{"formula": "orthorhombic sodium metagallate (NaGaO₂)", "sg": "Pna2₁", "xc": "HSE06 hybrid DFT", "volume of the unit cell [Å³]": 211.7, "number of atoms in the cell": 16, "volume per atom [Å³]": 13.23}
{"formula": "C14 TiMn₂", "xc": "r2SCAN0", "unit cell volume (12 atoms) [Å³]": 213.2, "volume per atom [Å³]": 17.77}
{"formula": "monoclinic In₅GaBAlP₈", "sg": "Pm", "xc": "DFT (PBEsol)", "unit cell volume (16 atoms) [Å³]": 353.2, "volume per atom [Å³]": 22.08}
{"formula": "triclinic CsAlC₂S₂O₄", "sg": "P1̄", "xc": "DFT (PBEsol)", "cell volume (Z = 1) [Å³]": 172.4, "volume per atom [Å³]": 17.24}
{"formula": "orthorhombic TiAuB", "sg": "Cmcm", "xc": "optB88-vdW", "cell volume V (Z = 4) [Å³]": 153.5}
{"formula": "hexagonal germanium carbide (GeC)", "sg": "P6₃/mmc", "xc": "PBE+D3(BJ)", "unit cell volume [Å³]": 70.43, "number of formula units Z": 2}
{"formula": "monoclinic FePtNi₂", "sg": "P2/m", "xc": "MACE-MPA-0 (machine-learned potential)", "volume of the conventional unit cell [Å³]": 150.9, "number of atoms in the cell": 12}
{"formula": "NbRuAs", "sg": "F-43m", "xc": "r2SCAN meta-GGA", "volume of the conventional unit cell [Å³]": 209.0, "number of atoms in the cell": 12}
{"formula": "Zn2STe", "sg": "R3m", "xc": "Stillinger-Weber (force field)", "volume of the conventional unit cell (hexagonal axes) [Å³]": 291.4, "number of formula units Z": 3}
{"formula": "tetragonal Nb₃TaRu₄", "sg": "P4/mmm", "xc": "HSE06 hybrid DFT", "unit cell volume [Å³]": 125.5, "number of atoms in the cell": 8}
{"formula": "Sn3Ge", "sg": "Fm-3m", "xc": "PET-OMat-S (machine-learned potential)", "conventional cell volume (16 atoms) [Å³]": 412.6}
{"formula": "tetragonal MgMn₄Ge₃", "sg": "P4/nmm", "xc": "r2SCAN meta-GGA", "volume of the conventional unit cell [Å³]": 797.8, "number of atoms in the cell": 48}
{"formula": "corundum-type In2O3", "sg": "R-3c", "xc": "HSE06 hybrid DFT", "unit cell volume (hexagonal axes) [Å³]": 380.4, "number of atoms in the cell": 30}
{"formula": "monoclinic MgZn₂O₃", "sg": "P2₁", "xc": "r2SCAN meta-GGA", "conventional cell volume (Z = 4) [Å³]": 283.4, "volume per atom [Å³]": 11.81}
{"formula": "cubic Ti₄Cu₂N", "sg": "Fd3̄m", "xc": "r2SCAN meta-GGA", "cell volume V [Å³]": 1482, "number of formula units Z": 16, "volume per atom [Å³]": 13.23}
{"formula": "orthorhombic Zn₄Te₃S", "sg": "Pmn2₁", "xc": "HSEsol", "unit cell volume [Å³]": 408.8, "number of formula units Z": 2}
{"formula": "hexagonal Nb₂MnCoSi₂", "sg": "P6̄2m", "xc": "r2SCAN meta-GGA", "unit cell volume [Å³]": 251.6, "number of formula units Z": 3}
{"formula": "TiTaGe2Si2", "sg": "C2", "xc": "DFT (PBEsol)", "volume of the conventional unit cell (Z = 2) [Å³]": 178.2}
{"formula": "Ni3As2", "sg": "Imm2", "xc": "r2SCAN+rVV10", "unit cell volume [Å³]": 264.8, "number of formula units Z": 4}
{"formula": "orthorhombic molybdenum boron carbide (Mo₂BC)", "sg": "Cmcm", "xc": "SCAN", "unit cell volume [Å³]": 164.3, "number of formula units Z": 4}
{"formula": "tetragonal Pb₄SnSTe₄", "sg": "I4/mmm", "xc": "PET-OMAD-S (machine-learned potential)", "cell volume [Å³]": 633.0, "number of atoms in the cell": 20}
{"formula": "orthorhombic LaTa₄Ge₂", "sg": "Cmmm", "xc": "r2SCAN meta-GGA", "unit-cell volume (14 atoms) [Å³]": 278.9}
{"formula": "tetragonal NaMnAs", "sg": "P4/nmm", "xc": "r2SCAN meta-GGA", "cell volume V (6 atoms) [Å³]": 122.9}
{"formula": "K4Mg2SnSi", "sg": "Amm2", "xc": "HSE06 hybrid DFT", "unit cell volume [Å³]": 593.8, "number of formula units Z": 2}
{"formula": "UCuAs2", "sg": "P4/nmm", "xc": "r2SCAN meta-GGA", "unit cell volume [Å³]": 151.8, "number of atoms in the cell": 8, "volume per atom [Å³]": 18.98}
{"formula": "orthorhombic RbSm₂CuSe₄", "sg": "Cmcm", "xc": "r2SCAN meta-GGA", "unit cell volume [Å³]": 880.6, "number of formula units Z": 4}
{"formula": "CaSeO4", "sg": "I41/a", "xc": "DFT-LDA", "conventional cell volume [Å³]": 282.8, "number of atoms in the cell": 24}
{"formula": "Pb5SnZnSe7", "sg": "R3m", "xc": "SOGGA11", "volume of the unit cell (hexagonal axes, 42 atoms) [Å³]": 1114}
{"formula": "CaCdZnNAs", "sg": "P21/m", "xc": "DFT (PBEsol)", "remark": "doubtful: the cells may differ in a second way, such as a distortion that only some of them made, so their differences needn't come from the stated change", "volume of the unit cell [Å³]": 173.3, "number of atoms in the cell": 10, "volume per atom [Å³]": 17.33}
{"formula": "triclinic NaMoS₂", "sg": "P1̄", "xc": "HSEsol", "unit-cell volume [Å³]": 268.2, "number of formula units Z": 4, "volume per atom [Å³]": 16.76}
{"formula": "trigonal Cd₅Hg₃S₈", "sg": "P3m1", "xc": "Stillinger-Weber (force field)", "cell volume (16 atoms) [Å³]": 399.2, "volume per atom [Å³]": 24.95}
{"formula": "tetragonal LaPtBH", "sg": "P4/nmm", "xc": "r2SCAN meta-GGA", "volume of the conventional unit cell [Å³]": 122.4, "number of atoms in the cell": 8}